First-principles data

Formula & Symmetry & Method & Remark & Result \\
\hline
Y4InGa3Al8 & I4/mmm & r²SCAN & - & conventional cell volume (32 atoms) 624.2 Å³ \\
hexagonal InCdSb & P63mc, No. 186 & GGA-PBEsol & - & conventional cell volume 160.9 Å³; number of atoms in the cell 6 \\
monoclinic Hg8SeS3Te4 & C2, No. 5 & PET-OMat-S (machine-learned potential) & - & cell volume 1029 Å³; number of formula units Z 2; volume per atom 32.14 Å³ \\
trigonal GeSSe & P3m1, No. 156 & optB88-vdW & - & conventional cell volume (Z = 1) 66.18 Å³ \\
rhombohedral WO3 & R-3c, No. 167 & GGA-PBEsol & - & volume of the unit cell (hexagonal axes, Z = 6) 322.4 Å³ \\
CuGaSe2 & P3m1 & GGA-PBEsol & - & unit cell volume (Z = 1) 86.93 Å³ \\
monoclinic La7GaNb24O72 & Cm, No. 8 & r²SCAN & - & unit cell volume 2916 Å³; number of formula units Z 2; volume per atom 14.02 Å³ \\
monoclinic Hg2PdF8 & C2/m, No. 12 & r²SCAN & - & unit cell volume (22 atoms) 304.3 Å³ \\
orthorhombic Ba3Al2In2 & Immm, No. 71 & GGA-PBEsol & - & unit cell volume 498.9 Å³; number of atoms in the cell 14 \\
LaPd5Si3 & Cmcm & r²SCAN & - & cell volume V (36 atoms) 617.0 Å³ \\
Cs3Rb2Ca2As3 & Imm2 & AM05 & - & volume of the conventional unit cell 758.5 Å³; number of formula units Z 2; volume per atom 37.93 Å³ \\
Ca2FeO3Br & P4/nmm & r2SCAN+rVV10 & not the ground state & unit cell volume (14 atoms) 214.8 Å³ \\